PET-OMat-S (machine-learned potential) predicts that AuCu2Bi3 (P-3m1) has a cell volume V (12 atoms) of 280.8 Å³ and a volume per atom of 23.40 Å³. DFT-r2SCAN predicts that CsCuF6 (R-3m) has a unit cell volume (hexagonal axes, 24 atoms) of 411.6 Å³. DFT-r2SCAN gives LaAl4 (I4/mmm) a volume of the unit cell (Z = 2) of 212.0 Å³ and a volume per atom of 21.20 Å³. SevenNet-l3i5 (machine-learned potential) gives IrCu7 (P4/mmm) a cell volume V of 98.54 Å³ and a number of atoms in the cell of 8.